Simulation summary

Ti2Al in I4/mmm by revTPSS -> conventional cell volume (Z = 2) 97.51 Å³
Pd2AgGa in P4/mmm by DFT-r2SCAN -> conventional cell volume 60.80 Å³, number of formula units Z 1
HfZr$_2$NbTe$_8$ in No. 12 by rev-vdW-DF2 -> conventional cell volume 689.2 Å³, number of formula units Z 2, volume per atom 28.71 Å³
Rb$_2$PtC$_4$ in No. 164 by r²SCAN+rVV10 -> conventional cell volume 187.4 Å³, number of formula units Z 1, volume per atom 26.77 Å³